Simulation summary

Crystal  Symmetry  System  Theory  Theoretical band gap [eV]
BrCsF6  R-3m  -  HSE06  5.26
FeTe6Ti3  R-3  -  HISS  0.00
AgCuMgSnTe4  I-4  +2% uniaxial strain along [001]  B3PW91  1.08
cubic perovskite H3KMg  -  -  r²SCAN  3.20
F3LiMg  R3c  -  HSE06  10.13
FeRuAl2  P4/mmm  -  PBEsol  0.00
AlCaInSe4  I-4  +2% biaxial strain in (100), no Poisson relaxation  PBEsol  2.22
InMg2NpO6  R3  -  HSE06  3.11
CoSbZr2  P21/m  -  r²SCAN  0.00
Y6CN2S2  C2/m  -  HSE06  0.00
Br3Lu2  C2/m  -  HSE06  1.26
Fe12O13  P1  -  HSE06  1.87
BaEuI4  C2/c  -  r2SCAN+rVV10  1.59
Cu2Ge2Np  I4/mmm  -  LDA  0.00
GeInS3  P-31m  -  HSE06  1.91
B2GaPt2  P-1  -  r²SCAN  0.00
Cu6Pb  R-3m  -  WC  0.00
TiO  P-62m  -  HISS  0.00
CaFeNa2O4  I-4  -  HSE06  3.14
TeZr3  P4/mmm  -  r²SCAN  0.00
Ag2Cr3NbS8  P1  -  r²SCAN  1.10
B2S6SnSr  R-3  -  HSE06  2.03
Ni2In-type CoGeMn  -  (10-10)-plane biaxial strain: +0.8%  PBEsol+DMFT  0.00
Li4VN3  Ibca  -  HSE06  3.06